Simulation summary

| Crystal | Symmetry | Theory | Result |
|---|---|---|---|
| GaInAg₂Te₂Se₂ | C2 | r2SCAN+rVV10 | nearest neighbours (Ga–Se) 2.43 Å; nearest neighbours (Ga–Te) 2.61 Å; nearest neighbours (In–Se) 2.62 Å; nearest neighbours (Ag–Se) 2.64 Å |
| Al₃Ag₅La₂ | P-4m2 | DFT-r2SCAN | permittivity at 633 nm (ε1) -11; permittivity at 633 nm (ε2) 16 |